First-principles data

With HSE06 + SOC, we obtain for In0.875Ga0.125As0.1875P0.8125/InP on InP(001) a conduction band offset of InP with respect to In0.875Ga0.125As0.1875P0.8125 of 0.081 eV, a valence band offset of In0.875Ga0.125As0.1875P0.8125 with respect to InP of 0.118 eV, a computed energy gap of In0.875Ga0.125As0.1875P0.8125 of 1.185 eV and a computed energy gap of InP of 1.384 eV.
Calculations on CaZr0.75Ti0.25O3/LaGaO3, (001) orientation, at the in-plane lattice constant of GdScO3 with a dielectric-dependent hybrid + SOC (remark: this method failed a lab check: barrier for electrons) yield a conduction band offset of LaGaO3 with respect to CaZr0.75Ti0.25O3 of 0.801 eV.
With HSE06 + SOC, we obtain for GeSn (12.5% Sn)/ZnSe, (110) orientation, at the in-plane lattice constant of Ge (remark: this method failed a lab check: barrier for electrons) a conduction band offset of ZnSe with respect to Ge0.875Sn0.125 of 0.233 eV.
Calculations on In0.75Al0.25As0.4375P0.5625/MgS0.3125Se0.5625Te0.125, (110) orientation, at the in-plane lattice constant of InP with HSE06 + SOC (remark: this method failed a lab check: barrier for electrons) yield a conduction band offset of MgS0.3125Se0.5625Te0.125 with respect to In0.75Al0.25As0.4375P0.5625 of 0.536 eV.
Calculations on ZnCdSe (31.25% Zn)/Zn0.25Mg0.75Se0.5Te0.5, (001) orientation, at the in-plane lattice constant of InP with HSE06 + SOC yield a conduction band offset of Zn0.25Mg0.75Se0.5Te0.5 with respect to Zn0.3125Cd0.6875Se of 1.13 eV, a valence band offset of Zn0.3125Cd0.6875Se with respect to Zn0.25Mg0.75Se0.5Te0.5 of -0.240 eV, a computed energy gap of Zn0.3125Cd0.6875Se of 1.56 eV and a computed energy gap of Zn0.25Mg0.75Se0.5Te0.5 of 2.44 eV.
Calculations on In0.0625Ga0.9375As0.6875Sb0.3125/InAlAs (50% In), (001) orientation, at the in-plane lattice constant of InP with HSE06 + SOC yield a conduction band offset of In0.5Al0.5As with respect to In0.0625Ga0.9375As0.6875Sb0.3125 of 0.201 eV, a valence band offset of In0.0625Ga0.9375As0.6875Sb0.3125 with respect to In0.5Al0.5As of 0.623 eV, a computed energy gap of In0.0625Ga0.9375As0.6875Sb0.3125 of 0.605 eV and a computed energy gap of In0.5Al0.5As of 1.429 eV.
With HSE06 + SOC, we obtain for GeSn (9.375% Sn)/Si0.59375Ge0.34375Sn0.0625, (001) orientation, at the in-plane lattice constant of Ge a conduction band offset of Si0.59375Ge0.34375Sn0.0625 with respect to Ge0.90625Sn0.09375 of -0.285 eV, a valence band offset of Ge0.90625Sn0.09375 with respect to Si0.59375Ge0.34375Sn0.0625 of 0.541 eV, a computed energy gap of Ge0.90625Sn0.09375 of 0.459 eV and a computed energy gap of Si0.59375Ge0.34375Sn0.0625 of 0.714 eV.
Calculations on Al0.25Ga0.75As0.25Sb0.75/In0.8125Al0.0625Ga0.125As on InP(001) with HSE06 + SOC yield a conduction band offset of In0.8125Al0.0625Ga0.125As with respect to Al0.25Ga0.75As0.25Sb0.75 of -0.966 eV, a valence band offset of Al0.25Ga0.75As0.25Sb0.75 with respect to In0.8125Al0.0625Ga0.125As of 0.490 eV, a computed energy gap of Al0.25Ga0.75As0.25Sb0.75 of 0.999 eV and a computed energy gap of In0.8125Al0.0625Ga0.125As of 0.522 eV.